DFT results

According to r²SCAN, CuNbMoS4 (Pmm2) has a unit-cell volume (Z = 1) of 135.2 Å³.